Simulation summary

Q: What does BEEF-vdW give for YGe2 in Cmcm?
A: The conventional cell volume (12 atoms) is 260.3 Å³.

Q: What does r2SCAN give for orthorhombic ZnSiN2 in Pna21?
A: The conventional cell volume is 164.4 Å³, the number of atoms in the cell is 16 and the volume per atom is 10.27 Å³.

Task: estimate the r2SCAN+rVV10 result for SbOCl in I41/a.
Answer: conventional cell volume (Z = 32) 3000 Å³ and volume per atom 31.25 Å³

Q: What does r2SCAN+rVV10 give for trigonal TiPt2Se4Te2 in No. 164?
A: The conventional cell volume (Z = 1) is 207.9 Å³ and the volume per atom is 23.10 Å³.